Computed values

With r2SCAN, we obtain for LaY4 (space group Cmmm) a formation energy per atom of 0.05 eV/atom.
With r2SCAN, we obtain for a neutral P monovacancy (V_P) in NbO5P (space group Pna2_1) (μ_P at the P-rich limit) a formation energy before relaxation of 17.41 eV and a change in total magnetization of 1 μB.
With r²SCAN with HSE06 band edges, we obtain for a Se monovacancy (V_Se) in Hf2N2Se (space group P6_3/mmc) (in the growth regime where the defect forms most readily) (remark: further charges may be stable) a formation energy with the Fermi level at midgap of 0.92 eV.
Calculations on C20H13I (space group R-3) with r²SCAN+rVV10 shifted to the HSE06 gap yield a refractive index in the long-wavelength limit of 1.90, a high-frequency dielectric constant ε∞ of 3.59, a RI at 589 nm of 1.95, a Δn (long-wavelength limit) of 0.195, a Δn(589 nm) of 0.210 and a νd of 22.